| Compound | Space group | Theory | Remark | Result |
|---|---|---|---|---|
| Tc2PdPt8 | No. 12 | r2SCAN | - | volume of the conventional unit cell 330.0 Å³; number of formula units Z 2 |
| BaAu2P4 | No. 70 | PBE | - | unit cell volume (56 atoms) 1327 Å³ |
| wurtzite GaN | P63mc | r2SCAN | - | cell volume 45.73 Å³; number of atoms in the cell 4 |
| BiGe2InTe5 | No. 156 | LDA | - | volume of the conventional unit cell 258.1 Å³; number of atoms in the cell 9 |
| Lu2Zr2Cu2O | I4/mmm | r2SCAN | - | unit cell volume 261.0 Å³; number of atoms in the cell 14 |
| TaSi2C3 | No. 8 | optB88-vdW | - | conventional cell volume 301.0 Å³; number of atoms in the cell 24 |
| Fe3AlO6 | No. 146 | PBE | - | unit cell volume (hexagonal axes) 293.9 Å³; number of atoms in the cell 30; volume per atom 9.796 Å³ |
| TlBiO4 | No. 65 | SevenNet-0 (machine-learned potential) | doubtful: the cells may differ in a second way, such as a distortion that only some of them made, so their differences needn't come from the stated change | unit-cell volume (Z = 2) 180.8 Å³ |